DFT results

Formula & Space group & Functional & Result \\
\hline
ZnV₂O₄ & P1, no. 1 & hybrid DFT (HSE06) & theoretical energy gap 2.46 eV \\
ordered HfRhAs₀.₅P₀.₅ & P4̄m2, no. 115 & optB88-vdW & V/N 18.2 Å³ per atom \\
ordered NiSe₀.₅S₀.₅ & R3m, no. 160 & r²SCAN+rVV10 & formation enthalpy -0.41 eV atom⁻¹ \\
Pd7CuP2 & I4/mmm & DFT (r2SCAN) & R at λ = 450 nm 51 %; R at λ = 550 nm 50 %; R at λ = 633 nm 53 %; R at λ = 650 nm 54 % \\